* NaSi2O4(OH)·H2O [Fdd2, orthorhombic]: r2SCAN highest polar longitudinal optical phonon frequency 3675 cm⁻¹
* perovskite NdRhO3 [Pnma, orthorhombic]: r2SCAN highest polar longitudinal optical phonon frequency 628 cm⁻¹
* Ag1 Ba2 Sb1 [Fm-3m, cubic]: r2SCAN and r2SCAN+rVV10 highest polar longitudinal optical phonon frequency 122 cm⁻¹
* Cr1 In2 O6 V1 [R3, rhombohedral]: r2SCAN+U and HSE06 highest polar longitudinal optical phonon frequency 684 cm⁻¹